{"formula": "monoclinic LiCrP2S6", "sg": "C2/c", "xc": "r²SCAN+rVV10", "single-layer thickness (outermost atoms, center to center) [Å]": 2.95, "strain ε of the layer when freed from the bulk [%]": 0.0, "basal spacing of the crystal [Å]": 5.83, "distance of closest approach between atoms of different layers [Å]": 3.60}
{"formula": "orthorhombic ScSBr", "sg": "Pmmn", "xc": "r²SCAN+rVV10", "single-layer thickness (outermost atoms, center to center) [Å]": 5.83, "basal spacing of the crystal [Å]": 7.94, "distance of closest approach between atoms of different layers [Å]": 3.83}